Calculated properties

Within r2SCAN with HSE06 band edges, interstitial H in Sr3WN4 (Pmn21) (in the growth that favours it most) is found to have a formation energy at the VBM for charge state +1 of -0.71 eV and a formation energy at the VBM for charge state -1 of 2.62 eV.
Within r2SCAN with HSE06 band edges, a missing O atom in Ca5(BO3)3F (Cm, monoclinic) (site 4b at 0.43 0.23 0.24, in the growth that favours it most) (remark: further charges may be stable) is found to have a formation energy at the VBM for charge state +2 of -4.68 eV, a formation energy at the VBM for charge state +1 of -1.74 eV and a formation energy at the VBM for charge state 0 of 1.72 eV.
O on S's site in Tl3SbS3 (R3m) (in the growth that favours it most) was studied in r2SCAN+rVV10 with HSE06 band edges, where its formation energy at the VBM for charge state +2 equals 0.93 eV, its formation energy at the VBM for charge state 0 equals 0.57 eV and its formation energy at the VBM for charge state -2 equals 4.69 eV.
Within r2SCAN+rVV10 with HSE06 band edges, Se replacing As in K2GeAs2 (Ibam, orthorhombic) (in the growth that favours it most) is found to have a formation energy at the VBM for charge state +1 of 0.36 eV.
A missing S atom in KAuS5 (Ibam, orthorhombic) (site 16k at 0.21 0.18 0.11, in the growth that favours it most) was studied in r2SCAN with HSE06 band edges (remark: further charges may be stable; From another starting structure this defect rearranged the whole cell, so a lower form exists, its energies are upper limits, and its levels may be wrong), where its formation energy at the VBM for charge state +1 equals 0.23 eV and its formation energy at the VBM for charge state 0 equals 0.46 eV.
Fe replacing Si in beta-trisilicon tetranitride (P6_3/m, hexagonal) (in the growth that favours it most) was studied in r2SCAN with HSE06 band edges, where its formation energy at the VBM for charge state +2 equals 3.08 eV, its formation energy at the VBM for charge state +1 equals 2.94 eV, its formation energy at the VBM for charge state 0 equals 3.43 eV, its formation energy at the VBM for charge state -1 equals 4.67 eV, its formation energy at the VBM for charge state -2 equals 8.70 eV and its formation energy at the VBM for charge state -3 equals 14.87 eV.
Within r2SCAN+rVV10 with HSE06 band edges, Ho on Bi's site in BiIn2GaS6 (P21/m) (in the growth that favours it most) (remark: further charges may be stable) is found to have a formation energy at the VBM for charge state +4 of -1.65 eV, a formation energy at the VBM for charge state +2 of -0.57 eV and a formation energy at the VBM for charge state 0 of 0.37 eV.
Within r2SCAN+rVV10 with HSE06 band edges, Al on Sn's site in chalcopyrite CdSnP2 (I-42d) (in the growth that favours it most) is found to have a formation energy at the VBM for charge state +1 of 1.17 eV, a formation energy at the VBM for charge state 0 of 0.89 eV and a formation energy at the VBM for charge state -1 of 0.92 eV.